DFT results

Cu2Ga2Se3S (C2) was studied in PET-OMat-S+D3(BJ) (machine-learned potential), where its volume of the unit cell (16 atoms) equals 333.0 Å³.
Within PBEsol, NbV5 (P-3m1) is found to have a volume of the unit cell (6 atoms) of 82.44 Å³.